crystal & symmetry & system & theory & result & observed \\
\hline
InSn$_4$Sr & F-43m & - & r²SCAN & energy above hull 147 meV/atom; cohesive energy 3.04 eV/atom; states at Fermi level 0.50 per eV per atom; unenhanced Sommerfeld coefficient 7.08 mJ/(mol K²); density 6.36 g/cm³; formation energy with spin-orbit coupling -0.166 eV/atom & - \\
Bi$_8$La$_4$Pd$_3$ & P-4m2 & - & r²SCAN+rVV10 & energy above hull 15 meV/atom; cohesive energy 4.20 eV/atom; states at Fermi level 0.64 per eV per atom; unenhanced Sommerfeld coefficient 22.8 mJ/(mol K²); density 9.88 g/cm³; formation energy with spin-orbit coupling -0.817 eV/atom & - \\
Au$_8$Pt$_4$Sr & I4/mmm & - & r²SCAN & energy above hull 28 meV/atom; cohesive energy 4.23 eV/atom; states at Fermi level 0.46 per eV per atom; unenhanced Sommerfeld coefficient 14.2 mJ/(mol K²); density 16.84 g/cm³; formation energy with spin-orbit coupling -0.236 eV/atom & - \\
SeSr$_2$Te & R-3m & - & GGA-PBEsol & entropy at 298.15 K 173.36 J/(mol K) & - \\
AuPt$_3$Ru$_2$V$_2$ & Fmmm & - & PBEsol+DMFT & electronic heat capacity coefficient γ 28.672 mJ/(mol K²) & - \\
Br$_9$Cr$_2$Cs$_3$Sr & P-3m1 & - & r²SCAN+U+rVV10 & energy above hull 42 meV/atom; states at Fermi level 0.08 per eV per atom; unenhanced Sommerfeld coefficient 2.7 mJ/(mol K²); density 4.39 g/cm³ & - \\
LaIr3Ge2 & P6/mmm & - & r²SCAN & energy above hull 9 meV/atom; cohesive energy 6.23 eV/atom; states at Fermi level 0.22 per eV per atom; unenhanced Sommerfeld coefficient 3.18 mJ/(mol K²); density 13.46 g/cm³; formation energy with spin-orbit coupling -0.700 eV/atom & - \\
Hf2MoCo6Al3 & P4/mmm & - & PBEsol+DMFT & electronic heat capacity coefficient γ 50.10 mJ/(mol K²) & - \\
C$_4$Hf$_4$Zr & I4/m & - & r²SCAN & energy above hull 28 meV/atom; cohesive energy 7.83 eV/atom; states at Fermi level 0.21 per eV per atom; unenhanced Sommerfeld coefficient 4.50 mJ/(mol K²); density 11.21 g/cm³; formation energy with spin-orbit coupling -0.984 eV/atom & - \\
NbOCl3 & P-421m & - & r²SCAN+rVV10 & isochoric heat capacity (50 K) 34.5 J/(mol K); isochoric heat capacity (100 K) 65.5 J/(mol K); isochoric heat capacity (200 K) 96.5 J/(mol K); isochoric heat capacity (298 K) 108.5 J/(mol K); isochoric heat capacity (600 K) 119.5 J/(mol K); isochoric heat capacity (1000 K) 122.5 J/(mol K) & NbOCl3 (P42/mnm): heat capacity = 120 J/(mol K) (298 K) \\
Pb31SnSe32 & Pm-3m & element: Sn & r²SCAN+rVV10, harmonic, at constant volume & harmonic heat capacity at 298 K by r2SCAN 1574 J/(mol K) & - \\
melilite-type Ba$_2$CuGe$_2$O$_7$ & - & - & r²SCAN & isochoric heat capacity (50 K) 64 J/(mol K); isochoric heat capacity (100 K) 127 J/(mol K); isochoric heat capacity (200 K) 198 J/(mol K); isochoric heat capacity (298 K) 236 J/(mol K); isochoric heat capacity (600 K) 278 J/(mol K); isochoric heat capacity (1000 K) 292 J/(mol K) & - \\
Ca$_4$RhSb & C2/c & - & r²SCAN & energy above hull 47 meV/atom; cohesive energy 3.39 eV/atom; states at Fermi level 0.36 per eV per atom; unenhanced Sommerfeld coefficient 5.04 mJ/(mol K²); density 3.52 g/cm³; formation energy with spin-orbit coupling -0.669 eV/atom & - \\
GeTe3 & Pmm2 & - & r²SCAN+rVV10 & energy above hull 93 meV/atom; cohesive energy 2.83 eV/atom; states at Fermi level 0.35 per eV per atom; unenhanced Sommerfeld coefficient 3.28 mJ/(mol K²); density 6.29 g/cm³; formation energy with spin-orbit coupling 0.062 eV/atom & - \\
Ba8SrSb6 & R-3 & - & r²SCAN+rVV10 & isochoric heat capacity (50 K) 244 J/(mol K); isochoric heat capacity (100 K) 333 J/(mol K); isochoric heat capacity (200 K) 363 J/(mol K); isochoric heat capacity (298 K) 369 J/(mol K); isochoric heat capacity (600 K) 374 J/(mol K); isochoric heat capacity (1000 K) 374 J/(mol K) & - \\
NbSi & Pnma & - & PBEsol+DMFT & electronic heat capacity coefficient γ 2.996 mJ/(mol K²) & - \\
Ga$_2$LaRu$_2$ & I4/mmm & - & PBEsol+DMFT & electronic heat capacity coefficient γ 8.775 mJ/(mol K²) & - \\
Ni$_2$Pt & - & film, in (001) orientation,, approximately 11 Å thick & PBEsol+DMFT & electronic heat capacity coefficient γ 34.86 mJ/(mol K²) & - \\
AgAu$_3$Mg$_5$ & P6$_3$/mcm & - & r²SCAN & energy above hull 18 meV/atom; cohesive energy 2.89 eV/atom; states at Fermi level 0.26 per eV per atom; unenhanced Sommerfeld coefficient 5.49 mJ/(mol K²); density 8.32 g/cm³; formation energy with spin-orbit coupling -0.493 eV/atom & - \\
GaPSSe$_3$ & P1 & - & r²SCAN+rVV10 & isochoric heat capacity (50 K) 46.8 J/(mol K); isochoric heat capacity (100 K) 85.2 J/(mol K); isochoric heat capacity (200 K) 121.2 J/(mol K); isochoric heat capacity (298 K) 134.4 J/(mol K); isochoric heat capacity (600 K) 145.2 J/(mol K); isochoric heat capacity (1000 K) 148.2 J/(mol K) & - \\
Rh$_3$TaZn$_2$ & Cmmm & - & r²SCAN & energy above hull 7 meV/atom; cohesive energy 5.17 eV/atom; states at Fermi level 0.29 per eV per atom; unenhanced Sommerfeld coefficient 4.14 mJ/(mol K²); density 12.11 g/cm³; formation energy with spin-orbit coupling -0.636 eV/atom & - \\
BaRh2Sb2 & C2/c & - & r²SCAN+rVV10, quasi-harmonic to first order, at constant pressure, with the electrons' part, if any & heat capacity at constant pressure at 300 K by r2SCAN 122.5 J/(mol K) & - \\
BaPt2InSn & P21/m & - & r²SCAN & energy above hull 0.0 meV/atom; cohesive energy 4.66 eV/atom; states at Fermi level 0.57 per eV per atom; unenhanced Sommerfeld coefficient 6.70 mJ/(mol K²); density 10.36 g/cm³; formation energy with spin-orbit coupling -0.814 eV/atom & - \\
AsC$_2$V$_4$Zn & P-6m2 & - & PBEsol+DMFT & electronic heat capacity coefficient γ 11.200 mJ/(mol K²) & - \\